First-principles data

tetragonal intermetallic SrScTiPt2 (space group #119) was studied in r²SCAN, where its absolute value of the nuclear quadrupole coupling constant of scandium equals 23.0 MHz, its highest Sc NQR frequency equals 4.94 MHz, its electric field gradient (EFG) Vzz at titanium nuclei equals 2.24 ×10²¹ V/m², its EFG asymmetry parameter η at the Ti site equals 0.00, its absolute value of the nuclear quadrupole coupling constant of titanium equals 13.4 MHz and its highest Ti NQR frequency equals 2.86 MHz. Within r²SCAN+rVV10, monoclinic NaC6O2Br4 (space group #14) is found to have an absolute value of the nuclear quadrupole coupling constant of oxygen of 9.69 MHz and a highest O NQR frequency of 2.84 MHz. monoclinic Cs2LiMnCl6 (cesium lithium manganese chloride) (space group #12) was studied in r²SCAN+U+rVV10, where its absolute value of the nuclear quadrupole coupling constant of lithium equals 0.068 MHz, its highest Li NQR frequency equals 0.036 MHz, its electric field gradient (EFG) Vzz at manganese nuclei equals -4.77 ×10²¹ V/m², its EFG asymmetry parameter η at the Mn site equals 0.02, its absolute value of the nuclear quadrupole coupling constant of manganese equals 38.0 MHz and its highest Mn NQR frequency equals 11.4 MHz. tetragonal intermetallic Y2AgAl (space group #123) was studied in r²SCAN, where its absolute value of the nuclear quadrupole coupling constant of aluminum equals 2.63 MHz and its highest Al NQR frequency equals 0.789 MHz. RaYCuSe3 (space group Cmcm) was studied in r²SCAN+rVV10, where its absolute value of the nuclear quadrupole coupling constant of copper equals 5.10 MHz and its highest Cu NQR frequency equals 2.60 MHz. Within r²SCAN, monoclinic intermetallic Y2PdGa (space group #11) is found to have an absolute value of the nuclear quadrupole coupling constant of gallium of 21.9 MHz and a highest Ga NQR frequency of 11.6 MHz. Within r²SCAN+rVV10, triclinic C4H9NO2S (space group #2) is found to have an absolute value of the nuclear quadrupole coupling constant of sulfur of 38.8 MHz and a highest S NQR frequency of 20.9 MHz. Within r²SCAN, trigonal CsGdCr2O8 (cesium gadolinium chromium oxide) (space group #164) is found to have an absolute value of the nuclear quadrupole coupling constant of gadolinium of 266 MHz, a highest Gd NQR frequency of 133 MHz, an electric field gradient (EFG) Vzz at chromium nuclei of -0.47 ×10²¹ V/m², an EFG asymmetry parameter η at the Cr site of 0.00, an absolute value of the nuclear quadrupole coupling constant of chromium of 1.69 MHz and a highest Cr NQR frequency of 0.847 MHz. orthorhombic LiI·H2O (space group #51) was studied in r²SCAN+rVV10, where its absolute value of the nuclear quadrupole coupling constant of oxygen equals 8.69 MHz, its highest O NQR frequency equals 2.39 MHz, its electric field gradient (EFG) Vzz at hydrogen nuclei equals 3.74 ×10²¹ V/m², its EFG asymmetry parameter η at the H site equals 0.12, its absolute value of the nuclear quadrupole coupling constant of hydrogen equals 0.259 MHz and its highest H NQR frequency equals 0.202 MHz. Within r²SCAN+U, trigonal Ba2NiPtO6 (barium nickel platinum oxide) (space group #164) is found to have an absolute value of the nuclear quadrupole coupling constant of nickel of 15.8 MHz, a highest Ni NQR frequency of 7.92 MHz, an electric field gradient (EFG) Vzz at oxygen nuclei of -13.3 ×10²¹ V/m², an EFG asymmetry parameter η at the O site of 0.15, an absolute value of the nuclear quadrupole coupling constant of oxygen of 8.26 MHz and a highest O NQR frequency of 2.47 MHz. hexagonal intermetallic Mg6NiIn2 (space group #189) was studied in r²SCAN, where its absolute value of the nuclear quadrupole coupling constant of indium equals 214 MHz and its highest In NQR frequency equals 35.6 MHz. BaCaCuO3 (space group C2/m) was studied in r²SCAN+U, where its absolute value of the nuclear quadrupole coupling constant of calcium equals 0.784 MHz, its highest Ca NQR frequency equals 0.165 MHz, its electric field gradient (EFG) Vzz at copper nuclei equals 1.20 ×10²¹ V/m², its EFG asymmetry parameter η at the Cu site equals 0.96, its absolute value of the nuclear quadrupole coupling constant of copper equals 6.39 MHz and its highest Cu NQR frequency equals 3.65 MHz. tetragonal intermetallic RbKGa3 (space group #139) was studied in r²SCAN, where its absolute value of the nuclear quadrupole coupling constant of potassium equals 1.89 MHz and its highest K NQR frequency equals 0.947 MHz. Within r²SCAN+rVV10, MgH2Cl2 (space group C2/m) is found to have an absolute value of the nuclear quadrupole coupling constant of hydrogen of 0.225 MHz, a highest H NQR frequency of 0.169 MHz, an electric field gradient (EFG) Vzz at chlorine nuclei of -2.14 ×10²¹ V/m², an EFG asymmetry parameter η at the Cl site of 0.01, an absolute value of the nuclear quadrupole coupling constant of chlorine of 4.23 MHz and a highest Cl NQR frequency of 2.11 MHz. tetragonal Cu4La4O4SeS3 (space group #99) was studied in r²SCAN, where its absolute value of the nuclear quadrupole coupling constant of oxygen equals 0.530 MHz, its highest O NQR frequency equals 0.159 MHz, its electric field gradient (EFG) Vzz at selenium nuclei equals -2.50 ×10²¹ V/m² and its EFG asymmetry parameter η at the Se site equals 0.00. TlPHS3 (space group C2/m) was studied in r²SCAN, where its absolute value of the nuclear quadrupole coupling constant of hydrogen equals 0.026 MHz and its highest H NQR frequency equals 0.022 MHz. Within r²SCAN, hexagonal intermetallic CaLa2Mg6 (space group #191) is found to have an absolute value of the nuclear quadrupole coupling constant of lanthanum of 87.4 MHz, a highest La NQR frequency of 18.7 MHz, an electric field gradient (EFG) Vzz at magnesium nuclei of 1.08 ×10²¹ V/m², an EFG asymmetry parameter η at the Mg site of 0.58, an absolute value of the nuclear quadrupole coupling constant of magnesium of 5.19 MHz and a highest Mg NQR frequency of 1.47 MHz. hexagonal intermetallic Ti2V3Ru (space group #194) was studied in r²SCAN, where its absolute value of the nuclear quadrupole coupling constant of vanadium equals 1.40 MHz, its highest V NQR frequency equals 0.285 MHz, its electric field gradient (EFG) Vzz at ruthenium nuclei equals 14.2 ×10²¹ V/m², its EFG asymmetry parameter η at the Ru site equals 0.00, its absolute value of the nuclear quadrupole coupling constant of ruthenium equals 158 MHz and its highest Ru NQR frequency equals 47.4 MHz. tetragonal Hf2ZrInC (hafnium zirconium indium carbide) (space group #123) was studied in r²SCAN, where its absolute value of the nuclear quadrupole coupling constant of zirconium equals 94.4 MHz, its highest Zr NQR frequency equals 28.3 MHz, its electric field gradient (EFG) Vzz at indium nuclei equals 1.50 ×10²¹ V/m², its EFG asymmetry parameter η at the In site equals 0.00, its absolute value of the nuclear quadrupole coupling constant of indium equals 28.0 MHz and its highest In NQR frequency equals 4.66 MHz. Within r²SCAN+U, orthorhombic MgNiO3 (magnesium nickel oxide) (space group #62) is found to have an absolute value of the nuclear quadrupole coupling constant of nickel of 8.01 MHz and a highest Ni NQR frequency of 4.55 MHz. Within r²SCAN, rhombohedral intermetallic Cu6Zn8Al (space group #148) is found to have an absolute value of the nuclear quadrupole coupling constant of aluminum of 15.3 MHz and a highest Al NQR frequency of 4.58 MHz. hexagonal VTiGeC (space group #186) was studied in r²SCAN, where its absolute value of the nuclear quadrupole coupling constant of vanadium equals 0.376 MHz, its highest V NQR frequency equals 0.081 MHz, its electric field gradient (EFG) Vzz at germanium nuclei equals -19.7 ×10²¹ V/m², its EFG asymmetry parameter η at the Ge site equals 0.00, its absolute value of the nuclear quadrupole coupling constant of germanium equals 93.1 MHz and its highest Ge NQR frequency equals 15.5 MHz. Within r²SCAN, orthorhombic Al3Cu2CoZrHf2 (space group #38) is found to have an absolute value of the nuclear quadrupole coupling constant of zirconium of 22.5 MHz, a highest Zr NQR frequency of 6.52 MHz, an electric field gradient (EFG) Vzz at cobalt nuclei of -2.70 ×10²¹ V/m², an EFG asymmetry parameter η at the Co site of 0.09, an absolute value of the nuclear quadrupole coupling constant of cobalt of 27.4 MHz and a highest Co NQR frequency of 5.87 MHz. Na2LiAs (space group P63/mmc) was studied in r²SCAN, where its absolute value of the nuclear quadrupole coupling constant of lithium equals 0.269 MHz, its highest Li NQR frequency equals 0.134 MHz, its electric field gradient (EFG) Vzz at arsenic nuclei equals 5.33 ×10²¹ V/m², its EFG asymmetry parameter η at the As site equals 0.00, its absolute value of the nuclear quadrupole coupling constant of arsenic equals 40.1 MHz and its highest As NQR frequency equals 20.0 MHz.